{"compound": "SrPd2Sb", "space_group": "Pnma, orthorhombic", "method": "DFT-r2SCAN", "states at the Fermi level [per eV per atom]": 0.33}